First-principles data

According to r2SCAN+SOC, the (110) face of MgGa2 [I4/mmm] (10.7 Å film) has a near-Fermi-level density of states (DOS, window half-width ≈ 0.2 eV) of 0.391 states/eV per atom.

According to r2SCAN+SOC, a sheet of TaMoTe4 [Pmn2_1] (2 layers) has a near-Fermi-level density of states (DOS, window half-width ≈ 0.2 eV) of 0.417 states/eV per atom.

According to HSE06 hybrid DFT, the (110) surface of FePt2Zn [P4/mmm] (5.9 Å film) has a near-Fermi-level density of states (DOS, window half-width ≈ 0.2 eV) of 0.232 states/eV per atom, a spin polarisation in the vicinity of the Fermi level of -13.34 % and a maximum spin magnetic moment on a single atom of 3.546 μ_B.

At the r2SCAN+rVV10 level, MgRh2Si [Cmcm] shows a near-Fermi-level density of states (DOS, window half-width ≈ 0.2 eV) of 0.460 states/eV per atom.

According to MS-PBEl, Hf4N [Cmce] (at 2.5 GPa) has a near-Fermi-level density of states (DOS, window half-width ≈ 0.2 eV) of 0.567 states/eV per atom.

According to DFT (PBEsol), YCoSn2 [Cmcm] has a near-Fermi-level density of states (DOS, window half-width ≈ 0.2 eV) of 0.507 states/eV per atom, a G_Hill of 44.21 GPa, an isotropic Young's modulus in the Voigt–Reuss–Hill (VRH) scheme of 115.3 GPa, a Hill-averaged Poisson ratio of 0.304, a longitudinal acoustic velocity (polycrystalline average) of 4.433 km s⁻¹ and a polycrystalline transverse sound velocity of 2.352 km s⁻¹.

At the DFT-LDA level, SrTiSb [I4/mmm] (+1% biaxial strain in the (110) plane, other dimensions held) shows a near-Fermi-level density of states (DOS, window half-width ≈ 0.2 eV) of 1.171 states/eV per atom.

At the r2SCAN+rVV10 level, ZrSnSe2Te2 [P3m1] shows a near-Fermi-level density of states (DOS, window half-width ≈ 0.2 eV) of 0.147 states/eV per atom.

According to r2SCAN+SOC, L12 NbCo3 has a near-Fermi-level density of states (DOS, window half-width ≈ 0.2 eV) of 0.757 states/eV per atom.

At the DFT (PBEsol) level, CoRu6 [R-3m] shows a near-Fermi-level density of states (DOS, window half-width ≈ 0.2 eV) of 1.202 states/eV per atom, a spin polarisation in the vicinity of the Fermi level of -3.66 % and a maximum spin magnetic moment on a single atom of 1.173 μ_B.

At the BLYP level, V2WGe2Si4 [C222] shows a near-Fermi-level density of states (DOS, window half-width ≈ 0.2 eV) of 0.427 states/eV per atom.

At the MS-B86bl level, the (110) face of Sc5SiS4 [I4/m] (11.6 Å film) shows a near-Fermi-level density of states (DOS, window half-width ≈ 0.2 eV) of 0.488 states/eV per atom.

At the r2SCAN+SOC level, ordered Hf0.5Zr0.5Ag4 [C2/m] (+3.6% uniaxial strain along [100], other dimensions held) shows a near-Fermi-level density of states (DOS, window half-width ≈ 0.2 eV) of 0.436 states/eV per atom.

At the rMS-RPBEl level, ordered Ba0.75Ca0.25 [Fm-3m] shows a near-Fermi-level density of states (DOS, window half-width ≈ 0.2 eV) of 1.719 states/eV per atom and an average Fermi velocity of 2.194 10⁵ m/s.

At the DFT (PBEsol) level, TiRh2Ga [Fm-3m] shows a near-Fermi-level density of states (DOS, window half-width ≈ 0.2 eV) of 0.845 states/eV per atom and an average Fermi velocity of 2.430 10⁵ m/s.

At the r2SCAN meta-GGA level, Ti4PtPd [P4/mmm] shows a near-Fermi-level density of states (DOS, window half-width ≈ 0.2 eV) of 0.553 states/eV per atom.

At the r2SCAN meta-GGA level, the (110) face of Co3Al [Fm-3m] (5.9 Å film) shows a near-Fermi-level density of states (DOS, window half-width ≈ 0.2 eV) of 0.673 states/eV per atom, a spin polarisation in the vicinity of the Fermi level of -37.59 % and a maximum spin magnetic moment on a single atom of 2.139 μ_B.

At the vdW-DF3-opt1 level, CuAg7 [Fm-3m] shows a near-Fermi-level density of states (DOS, window half-width ≈ 0.2 eV) of 0.279 states/eV per atom.

According to r2SCAN meta-GGA, EuNiGe3 [I4mm] has a near-Fermi-level density of states (DOS, window half-width ≈ 0.2 eV) of 0.501 states/eV per atom, a spin polarisation in the vicinity of the Fermi level of 37.14 % and a maximum spin magnetic moment on a single atom of 6.801 μ_B.

At the HISS level, CGe2Si2 [R3m] shows a near-Fermi-level density of states (DOS, window half-width ≈ 0.2 eV) of 0.050 states/eV per atom.

According to BLYP, SrNiAlGe2 [I4mm] has a near-Fermi-level density of states (DOS, window half-width ≈ 0.2 eV) of 0.435 states/eV per atom.

According to HSE06 hybrid DFT, the (001) surface of Nb10Mo [C2/m] (6.2 Å film) has a near-Fermi-level density of states (DOS, window half-width ≈ 0.2 eV) of 0.844 states/eV per atom.

At the DFT (PBEsol) level, Ta5Nb3 [Im-3m] (remark: doubtful) shows a near-Fermi-level density of states (DOS, window half-width ≈ 0.2 eV) of 1.424 states/eV per atom.

According to DFT (PBEsol), L12 PtPd3 (-3% biaxial strain in the (001) plane) has a near-Fermi-level density of states (DOS, window half-width ≈ 0.2 eV) of 1.798 states/eV per atom, an energy difference ΔE with respect to the unstrained lattice of 19.12 meV per atom and a half-trace of the in-plane stress tensor (compression negative) of -7.468 GPa.

At the DFT (PBEsol) level, AlBiS [Cmc2_1] (-2% biaxial strain in the (001) plane) shows a near-Fermi-level density of states (DOS, window half-width ≈ 0.2 eV) of 0.127 states/eV per atom and a half-trace of the in-plane stress tensor (compression negative) of -2.000 GPa.

At the LDA (VWN) level, CuNiSb [P4/nmm] (on the lattice of RhNiSb) shows a near-Fermi-level density of states (DOS, window half-width ≈ 0.2 eV) of 0.648 states/eV per atom.

According to HISS+SOC, Zr3C2 [C2/m] has a near-Fermi-level density of states (DOS, window half-width ≈ 0.2 eV) of 0.298 states/eV per atom.

According to optB88-vdW, η-AuSn4 [Ccce] (remark: doubtful: the k-mesh, or the interpolation on it, may be too coarse) has a near-Fermi-level density of states (DOS, window half-width ≈ 0.2 eV) of 0.497 states/eV per atom.

According to TASK, a (101) film of CaCoSb2 (about 8 Å thick (on the ordered crystal's own axes), with Sn for the outermost Sb) has a near-Fermi-level density of states (DOS, window half-width ≈ 0.2 eV) of 0.454 states/eV per atom.

According to DFT (PBEsol), Sr2Ru4Si3Ge [Amm2] (at 5 GPa) has a near-Fermi-level density of states (DOS, window half-width ≈ 0.2 eV) of 0.393 states/eV per atom.

At the DFT-LDA level, PdPtGe [P3m1] shows a near-Fermi-level density of states (DOS, window half-width ≈ 0.2 eV) of 0.291 states/eV per atom.

At the DFT (PBEsol) level, the (110) surface of Pd5Cu4 [I4/mmm] (22.7 Å film) shows a near-Fermi-level density of states (DOS, window half-width ≈ 0.2 eV) of 0.829 states/eV per atom.